Calculated properties

| Crystal | Space group | Theory | Remark | Maximum zone-center phonon frequency (no LO-TO splitting) [cm⁻¹] |
|---|---|---|---|---|
| P2Se6Sr2 | P21/c, #14 | r²SCAN+rVV10 | without LO-TO splitting | 485 |
| tetragonal perovskite F3KMn | I4/mcm, #140 | r²SCAN+U | without LO-TO splitting | 507 |
| Cs2H4Mg | I4/mmm, #139 | HSE06 hybrid DFT | without LO-TO splitting | 1037 |
| K4P2O6·4H2O | Cc, #9 | r2SCAN meta-GGA | without LO-TO splitting | 3430 |